Within r2SCAN+U+rVV10, NaIn2CrCl6 (space group P21/c) is found to have a Cr–Cl nearest-neighbor distance of 2.35 Å, a Na–Cl nearest-neighbor distance of 2.69 Å and an In–Cl nearest-neighbor distance of 3.19 Å.
Tm$_2$Pd$_2$In (space group P4/mbm, no. 127) was studied in r2SCAN meta-GGA, where its Pd–Pd nearest-neighbor distance equals 2.78 Å, its Tm–Pd nearest-neighbor distance equals 2.80 Å and its Pd–In nearest-neighbor distance equals 3.00 Å.
Within r2SCAN+rVV10, ordered In$_{0.5}$Al$_{0.5}$Se (space group P-1, no. 2) is found to have an Al–Se nearest-neighbor distance of 2.39 Å and an In–Se nearest-neighbor distance of 3.03 Å.
Within r2SCAN+rVV10, C$_8$H$_{11}$ClN$_4$S (space group P-1, no. 2) is found to have a C–H nearest-neighbor distance of 1.08 Å, a C–N nearest-neighbor distance of 1.31 Å, a C–Cl nearest-neighbor distance of 1.75 Å and a C–S nearest-neighbor distance of 1.75 Å.
Within r2SCAN meta-GGA, BaPdGa (space group P2$_1$3, no. 198) is found to have a Pd–Ga nearest-neighbor distance of 2.48 Å and a Ba–Pd nearest-neighbor distance of 3.11 Å.
Within r2SCAN meta-GGA, Y2V4Fe3C3 (space group C2/c) is found to have a V–C nearest-neighbor distance of 2.01 Å, an Y–C nearest-neighbor distance of 2.42 Å and a Fe–Fe nearest-neighbor distance of 2.63 Å.
Within r2SCAN meta-GGA, Ca$_4$PdGa (space group C2/c, no. 15) is found to have a Ca–Pd nearest-neighbor distance of 2.97 Å and a Ca–Ga nearest-neighbor distance of 3.10 Å.
arsenic monoselenide (space group P2$_1$2$_1$2$_1$, no. 19) was studied in r2SCAN+rVV10, where its As–As nearest-neighbor distance equals 2.44 Å and its As–Se nearest-neighbor distance equals 2.45 Å.
YCo$_4$Al (space group P-6m2, no. 187) was studied in r2SCAN meta-GGA, where its Co–Co nearest-neighbor distance equals 2.41 Å, its Co–Al nearest-neighbor distance equals 2.44 Å and its Y–Al nearest-neighbor distance equals 2.91 Å.
Mg$_3$Pd$_2$Pt (space group P-3m1, no. 164) was studied in r2SCAN meta-GGA, where its Mg–Pd nearest-neighbor distance equals 2.71 Å and its Mg–Pt nearest-neighbor distance equals 2.71 Å.
Within r2SCAN meta-GGA, ZrSe (space group P6$_3$/mmc, no. 194) is found to have a Zr–Se nearest-neighbor distance of 2.75 Å.
Within r2SCAN meta-GGA, Fe$_2$Ni$_7$ (space group P-62m, no. 189) is found to have a Fe–Ni nearest-neighbor distance of 2.36 Å and a Ni–Ni nearest-neighbor distance of 2.41 Å.
Within r2SCAN meta-GGA, La2Au12Al7 (space group P-6) is found to have an Au–Al nearest-neighbor distance of 2.55 Å and a La–Au nearest-neighbor distance of 3.25 Å.
orthorhombic MnMoB3 (space group Cmcm) was studied in r2SCAN meta-GGA, where its B–B nearest-neighbor distance equals 1.76 Å, its Mn–B nearest-neighbor distance equals 2.13 Å and its Mo–B nearest-neighbor distance equals 2.34 Å.
Hf$_2$Pd$_5$Pt (space group Pbam, no. 55) was studied in r2SCAN meta-GGA, where its Hf–Pt nearest-neighbor distance equals 2.80 Å and its Pd–Pd nearest-neighbor distance equals 2.81 Å.
YHfFe$_{10}$ (space group Pmmm, no. 47) was studied in r2SCAN meta-GGA, where its Fe–Fe nearest-neighbor distance equals 2.43 Å, its Hf–Fe nearest-neighbor distance equals 2.80 Å and its Y–Fe nearest-neighbor distance equals 2.92 Å.